manganese hexafluorotitanate (MnTiF₆) (R3̄, #148) by HSE06+BSE => lowest direct exciton binding energy 1.415 eV, E_opt (first bright exciton) 2.208 eV
AsCsH (P1̄, #2) by r²SCAN => theoretical energy gap 0.91 eV
BiCo₄Cu₃O₁₂ (Im3̄, #204) by r2SCAN+U => volumetric mass density 7.56 g/cm3, ΔEf with SOC -0.996 eV per atom
Br₁₄K₆Mn₃ (P3, #143) by r2SCAN+U+rVV10 => theoretical smallest direct band-gap energy Eg,dir 0.11 eV
Ni6SiO8 (Fm-3m) by r2SCAN+U => bulk modulus 195 GPa
AlMnSi (I4mm, #107), evaluated at temperature T = 300 K by r²SCAN => κL,a 37 W/(m K), lattice thermal conductivity along the b axis 37 W/(m K), κ_lat (c axis) 32 W/(m K)
F₆Sn₂Sr (C2/c, #15) by r²SCAN (remark: elastically unstable) => second-order elastic constant C46 -7.4 GPa
BeRbScSe₃ (P2₁/m, #11) by HSE => theoretical smallest direct band-gap energy Eg,dir 2.52 eV, bandgap calculated with spin–orbit coupling (SOC) 2.43 eV
Hf₂SnZr (Cmcm, #63) by r²SCAN => unscreened Drude plasma energy 2.68 eV, unscreened plasma energy (minimum over polarisation directions) 2.10 eV, lowest-energy plasmon 15.93 eV, solar absorptance αs (opaque) 46 %, fraction of daylight transmitted by a 10-nm-thick film 25 %, width of the hyperbolic region 0.00 eV
Ca₄K₂O₁₆Si₄U (P1̄, #2) by r²SCAN => shear modulus of elasticity 38.5 GPa, elastic modulus (E) 98.9 GPa, Poisson's ratio ν 0.28, volumetric mass density 3.59 g/cm3, hydrostatic bulk modulus 75.7 GPa, universal elastic anisotropy index 1.0
Cu₃Sb₄Y₃ (I4̄3d, #220), Cu vacancy, under the most favorable growth conditions for the defect by r2SCAN with HSE06 band edges => formation energy with the Fermi level at midgap 0.34 eV
Rb3CaPb2Br9 (P-3m1) by r2SCAN + SOC => valence-band spin-splitting energy 0.00 meV, VB spin-splitting coefficient α 0.00 eV Å, conduction-band spin splitting 0.00 meV, spin-splitting strength α in the conduction band 0.00 eV Å